{"formula": "HfZrMoZn", "sg": "No. 99", "xc": "GGA-PBEsol", "unit cell volume [Å³]": 71.40, "number of formula units Z": 1, "volume per atom [Å³]": 17.85}
{"formula": "BaAu₄Sb₂", "sg": "No. 166", "xc": "r²SCAN", "unit cell volume (hexagonal axes, Z = 3) [Å³]": 519.3}
{"formula": "In₇N₂P₄As", "sg": "No. 160", "xc": "r²SCAN", "unit cell volume (hexagonal axes, Z = 3) [Å³]": 968.0}
{"formula": "Au4SnIn", "sg": "Cmmm", "xc": "GGA-PBEsol", "unit cell volume (Z = 2) [Å³]": 228.9}
{"formula": "UMo8", "sg": "R-3", "xc": "GGA-PBE", "unit cell volume (hexagonal axes, Z = 3) [Å³]": 435.8}
{"formula": "KRbCd₂Ir₂Cl₁₂", "sg": "No. 5", "xc": "PET-OMat-S (machine-learned potential)", "unit cell volume [Å³]": 1085, "number of formula units Z": 2}
{"formula": "Na₂YBiTe₃Se", "sg": "No. 6", "xc": "r2SCAN+D3(BJ)-ATM", "unit cell volume [Å³]": 242.4, "number of formula units Z": 1}
{"formula": "half-Heusler TiCoAs", "sg": "F-43m", "xc": "GGA-PBE", "unit cell volume [Å³]": 176.2, "number of atoms in the cell": 12, "volume per atom [Å³]": 14.68}
{"formula": "Sr7Mg16MnP16", "sg": "Cm", "xc": "r2SCANh", "unit cell volume (80 atoms) [Å³]": 1825, "volume per atom [Å³]": 22.81}
{"formula": "Ba₃Ti₂Se₆", "sg": "No. 139", "xc": "r²SCAN", "remark": "doubtful", "unit cell volume (Z = 2) [Å³]": 648.6, "volume per atom [Å³]": 29.48}
{"formula": "SbSBr", "sg": "C2/m", "xc": "rVV10", "unit cell volume [Å³]": 333.5, "number of formula units Z": 4}
{"formula": "In₂Ga₄AlN₇", "sg": "No. 44", "xc": "r²SCAN", "unit cell volume [Å³]": 345.1, "number of atoms in the cell": 28}
{"formula": "Ca₂PtO₄", "sg": "No. 74", "xc": "GGA-PBEsol", "unit cell volume [Å³]": 388.9, "number of formula units Z": 4, "volume per atom [Å³]": 13.89}
{"formula": "Fe₃Co₂Ni", "sg": "No. 65", "xc": "EAM (force field)", "unit cell volume (12 atoms) [Å³]": 137.1}
{"formula": "Bi4InTe7", "sg": "P-3m1", "xc": "r2SCAN+rVV10", "unit cell volume (Z = 1) [Å³]": 408.4}
{"formula": "Zr₄NiPd", "sg": "No. 97", "xc": "mBEEF", "unit cell volume (Z = 2) [Å³]": 227.6}
{"formula": "Y3SnN2", "sg": "P63/mmc", "xc": "r²SCAN", "unit cell volume (12 atoms) [Å³]": 223.9, "volume per atom [Å³]": 18.66}
{"formula": "ordered Ta₁.₅Nb₁.₅VN₄", "sg": "No. 156", "xc": "GGA-PBEsol", "unit cell volume (16 atoms) [Å³]": 162.2, "volume per atom [Å³]": 10.14}
{"formula": "BiInO₃", "sg": "No. 62", "xc": "MACE-MPA-0 (machine-learned potential)", "unit cell volume [Å³]": 283.8, "number of atoms in the cell": 20, "volume per atom [Å³]": 14.19}
{"formula": "AlSiTe", "sg": "No. 166", "xc": "r2SCAN+rVV10", "unit cell volume (hexagonal axes, Z = 6) [Å³]": 488.2}
{"formula": "Mg₅Pd₃", "sg": "No. 140", "xc": "r²SCAN", "unit cell volume (Z = 4) [Å³]": 563.5}
{"formula": "delta-WN", "sg": "No. 187", "xc": "PET-MAD-S 1.6 (machine-learned potential)", "unit cell volume (Z = 1) [Å³]": 20.26}
{"formula": "ScCd₄", "sg": "No. 87", "xc": "MACE-MPA-0 (machine-learned potential)", "unit cell volume [Å³]": 220.0, "number of formula units Z": 2}
{"formula": "MgBe₄Se₅", "sg": "No. 9", "xc": "r2SCAN+rVV10", "unit cell volume (Z = 4) [Å³]": 747.2, "volume per atom [Å³]": 18.68}